Calculated properties

MoCr<sub>5</sub>Si<sub>2</sub> (molybdenum chromium silicide) [No. 115] | r2SCAN | unscreened plasma energy of free electrons 4.28 eV | lowest plasmon 22.05 eV | sunlight absorbed by an opaque piece 39 % | daylight through a 10 nm film 13 % | mean interband ε2 from 800 to 2500 nm 37
Pt<sub>2</sub>CuAu intermetallic [No. 12] | r2SCAN | unscreened plasma energy of free electrons 6.67 eV | least unscreened plasma energy over polarisations 5.58 eV | plasmonic quality −ε1/ε2 at 633 nm 0.62 | sunlight absorbed by an opaque piece 29 % | daylight through a 10 nm film 24 % | width of hyperbolic range 0.00 eV
UNi4Sn [F-43m] | r2SCAN | unscreened plasma energy of free electrons 1.74 eV | lowest plasmon 15.43 eV | sunlight absorbed by an opaque piece 44 % | daylight through a 10 nm film 17 % | mean interband ε2 from 800 to 2500 nm 40
hexagonal Pd2Ge [P-62m] | r2SCAN | unscreened plasma energy of free electrons 4.89 eV | least unscreened plasma energy over polarisations 4.55 eV | lowest plasmon 15.94 eV | sunlight absorbed by an opaque piece 43 % | daylight through a 10 nm film 18 % | width of hyperbolic range 0.00 eV
niobium monosulfide [No. 187] | r2SCAN | unscreened plasma energy of free electrons 6.09 eV | least unscreened plasma energy over polarisations 5.49 eV | lowest plasmon 1.83 eV | width of clear window above plasmon 0.00 eV | sunlight absorbed by an opaque piece 43 % | daylight through a 10 nm film 34 %
CuAl intermetallic [No. 51] | r2SCAN | unscreened plasma energy of free electrons 5.73 eV | least unscreened plasma energy over polarisations 5.49 eV | plasmonic quality −ε1/ε2 at 633 nm 0.12 | sunlight absorbed by an opaque piece 30 % | daylight through a 10 nm film 9 % | width of hyperbolic range 0.00 eV
Y<sub>4</sub>Ni<sub>3</sub>Ag intermetallic [No. 25] | r2SCAN | unscreened plasma energy of free electrons 3.95 eV | least unscreened plasma energy over polarisations 2.55 eV | lowest plasmon 12.25 eV | plasmonic quality −ε1/ε2 at 633 nm 0.15 | sunlight absorbed by an opaque piece 39 % | daylight through a 10 nm film 27 %
CaZnSi (calcium zinc silicide) [No. 194] | r2SCAN | unscreened plasma energy of free electrons 2.83 eV | least unscreened plasma energy over polarisations 2.24 eV | lowest plasmon 13.35 eV | sunlight absorbed by an opaque piece 57 % | daylight through a 10 nm film 22 % | width of hyperbolic range 0.00 eV